Computed values

| crystal | space group | case | method | remark | result |
|---|---|---|---|---|---|
| monoclinic Ca2MnHfO6 | #14 | - | r2SCAN+U | - | volume 11.5 Å3/atom |
| Nb3S4 | C2/m | - | r2SCAN+rVV10 | - | total magnetic moment per atom 0.00 Bohr magnetons per atom |
| orthorhombic Sc2TiO5 | #36 | - | r²SCAN | - | Fröhlich effective mass for holes 2.1 m0; Fröhlich effective mass for electrons 4.5 m0 |
| spinel ZnIn2O4 | - | Zn(In) | HSE06 | - | ε(+/0) − Ev 0.31 eV; Ec − ε(+/0) 2.64 eV; ε(0/−) − Ev 0.75 eV; Ec − ε(0/−) 2.20 eV |
| AcAgF4 | P4/mmm | - | r2SCAN with spin–orbit coupling | - | energy separation of the spin-split valence bands 0.00 meV; valence-band spin-splitting coefficient α 0.00 eV Å; conduction-band spin splitting 0.00 meV; spin-splitting strength α in the conduction band 0.00 eV Å |
| orthorhombic SrPd2Au10 | #69 | - | r²SCAN | - | unscreened intraband plasma energy 4.87 eV; minimum principal-axis bare plasma energy ħω_p,min 4.17 eV; plasmonic quality factor −ε1/ε2 at 633 nm 0.44; solar absorptance of an opaque sample 36 %; luminous transmittance of a 10 nm thick film 32 %; bandwidth of hyperbolic dispersion 0.00 eV |
| BaMgZrSe4 | P4/nbm | +1.6% biaxial strain in the (001) plane | r²SCAN | - | volume 33.5 Å3/atom |
| triclinic Mg2In4Bi3 | #2 | - | r2SCAN+rVV10 | - | D(EF) with spin-orbit interaction 0.41 per eV per atom |
| monoclinic TlSbSiSe4 | #11 | - | r2SCAN+rVV10 | - | formation energy relative to the convex hull 35 meV atom⁻¹; cohesive energy per atom 3.39 eV atom⁻¹; D_calc 5.75 g/cm³; formation energy with SOC -0.395 eV atom⁻¹ |
| ThSi2-type YSi2 | I41/amd | - | r²SCAN | - | free-carrier plasma frequency 5.55 eV; rms Fermi velocity ⟨v_F²⟩^(1/2) 7.44 ×10⁵ m/s; figure of merit ρ0λ 12.5 ×10⁻¹⁶ Ω m²; smallest intraband plasma frequency 5.14 eV; highest plasma frequency ωp in any direction 6.30 eV; ρ × λ (best axis) 10.4 ×10⁻¹⁶ Ω m² |
| MgIr3B | R-3m | - | r²SCAN | - | volume-specific absorption cross-section σ_abs/V of a small sphere in H₂O (400–700 nm) 14 μm²/μm³; volume-specific absorption cross-section σ_abs/V of a small sphere in H₂O (700–1350 nm) 3.8 μm²/μm³ |
| tetragonal Sc2IrO6 | #136 | at T = 300 K | r²SCAN | - | κ_lat (a axis) 13 W m-1 K-1; κph ∥ b 13 W m-1 K-1; lattice part of the thermal conductivity along c 14 W m-1 K-1 |
| MgZrPtAu | F-43m | - | r²SCAN | - | ΔEf -0.82 eV atom⁻¹ |
| monoclinic Tl3HgSe2 | #12 | - | r2SCAN+rVV10 | - | D(EF) with spin-orbit interaction 0.28 per eV per atom |
| monoclinic MgAsS3 | #12 | at T = 600 K | r2SCAN+rVV10 | - | cutoff frequency for 50% of the phonon heat transport in 100 nm grains 60 cm^-1; cutoff frequency for 90% of the phonon heat transport in 100 nm grains 151 cm^-1 |
| triclinic (O2)PbF5 | #2 | - | r2SCAN+rVV10 | - | mean Bader charge on lead atoms 2.52 e; mean Bader charge on oxygen atoms 0.30 e; mean Bader charge on fluorine atoms -0.62 e |
| LaNiO4 | P-1 | - | r²SCAN | doubtful: this method may have relaxed the cell to another structure than the given one | wavenumber of the lowest-lying optical phonon at the Brillouin zone centre (negative if imaginary) 82.66 cm^-1 |
| TiVAl2 | P4/mmm | - | r²SCAN | - | modulus of elasticity in shear 67 GPa; Young's modulus of elasticity 169 GPa |
| hexagonal Sr2Mg4Pt3 | #189 | - | r²SCAN | - | shortest Mg–Pt distance 2.62 Å; shortest Sr–Pt distance 2.94 Å |
| triclinic BaCaBiAmO6 | #2 | - | r²SCAN | - | volume 15.8 Å3/atom |
| Y2RhIr3P4 | P-4m2 | - | r²SCAN | - | unscreened intraband plasma energy 3.56 eV; minimum principal-axis bare plasma energy ħω_p,min 2.92 eV; ħω of the lowest plasmon 20.43 eV; solar absorptance of an opaque sample 51 %; luminous transmittance of a 10 nm thick film 31 %; bandwidth of hyperbolic dispersion 0.00 eV |
| tetragonal YMg30VO32 | #123 | - | r2SCAN+U | - | μ_V 2.24 μB |
| monoclinic Mn3CoAsP3 | #6 | - | r²SCAN | - | 3d-projected local density of states at the Fermi level per eV per manganese atom 0.39; 3d-projected local density of states at the Fermi level per eV per cobalt atom 0.32; 4s-projected local density of states at the Fermi level per eV per arsenic atom 0.010; 4p-projected local density of states at the Fermi level per eV per arsenic atom 0.12; 3p-projected local density of states at the Fermi level per eV per phosphorus atom 0.080 |
| ZrIr3(100) (Pm-3m) on an AuSn(10-10) (P6_3/mmc) substrate | - | - | r2SCAN+rVV10 | - | work of separation W_sep 3.15 J m-2; minimum interfacial distance 2.59 Å; work function difference (film minus the substrate) 0.79 eV |